RbLiHfS3 (Cmcm) was studied in r2SCAN meta-GGA, where its energy separation between the two highest valence bands equals 0.06 eV.
Within r2SCAN+rVV10, C20H10Cl2N2O2 (P-1) is found to have an energy separation between the two highest valence bands of 0.49 eV.
Ti2Co2BiSb (Pm) was studied in r2SCAN meta-GGA, where its energy separation between the two highest valence bands equals 0.00 eV.
Within r2SCAN+rVV10, C16H14F3NO3 (P-1) is found to have an energy separation between the two highest valence bands of 0.00 eV.